First-principles data

At the Boltzmann equation in r2SCAN level, Mg4ZrN4 (P-1) shows an off-diagonal share of κ_lat at room temperature with the r2SCAN meta-GGA of 8.00 %, a ratio of κ_L in the most conductive direction to that in the least conductive at room temperature (Boltzmann transport, r²SCAN) of 1.36, a smallest principal value of the lattice thermal conductivity tensor at room temperature from the Boltzmann transport equation with r²SCAN of 5.93 W m⁻¹ K⁻¹, an average frequency-normalised phonon broadening at room temperature at the r2SCAN level of 2.2 % and a BTE-calculated mean phonon thermal conductivity κ_ph at room temperature using the r²SCAN functional of 6.78 W m⁻¹ K⁻¹.
At the HSE06 hybrid DFT level, cubic NbGaBa₂O₆ (Fm3̄m) shows a calculated smallest valence-to-conduction band separation at the same k-point of 4.83 eV and a calculated band gap with SOC of 4.80 eV.